{"formula": "Y₂SnSe₄", "sg": "Cmcm, orthorhombic", "xc": "r2SCAN+rVV10", "mean electron effective mass [electron masses]": 0.60}
{"formula": "EuAl₂Se₂S₂", "sg": "Cccm, orthorhombic", "xc": "r2SCAN+rVV10", "mean electron effective mass [electron masses]": 0.62}
{"formula": "Cs₂KZn₂F₇", "sg": "I4/mmm, tetragonal", "xc": "r²SCAN", "mean electron effective mass [electron masses]": 0.48}
{"formula": "MgCd3SeTe3", "sg": "P3m1", "xc": "PBEsol+D3(BJ)", "mean electron effective mass [electron masses]": 0.10}
{"formula": "Sr2Nb2O7", "sg": "Cmc21", "xc": "r²SCAN", "mean electron effective mass [electron masses]": 1.40}
{"formula": "MgNb₂O₆", "sg": "C2/m, monoclinic", "xc": "HISS+SOC", "remark": "doubtful", "mean electron effective mass [electron masses]": 1.50}
{"formula": "La₂SrSnO₆", "sg": "R-3, rhombohedral", "xc": "LDA", "mean electron effective mass [electron masses]": 0.49}
{"formula": "Ba₂AlF₇", "sg": "C2/c, monoclinic", "xc": "r²SCAN", "mean electron effective mass [electron masses]": 0.54}